DFT results

r²SCAN+rVV10 run on ordered Ba0.5Sr1.5Cu (C2/m) finished: site moments (Ba) = 0.04 μB
PET-OMat-S (machine-learned potential) run on Ag7Ni3 (C2/m) finished: formation energy = 0.11 eV per atom